Calculated properties

Formula, Symmetry, Theory, Result
Al2Br2Cl6Mn, "C2/m, no. 12", r2SCAN+U+rVV10, electron mass (along b) 40 m_e
F6Li2Pa, "P-31m, no. 162", r2SCAN, electron mass (along c) 28 m_e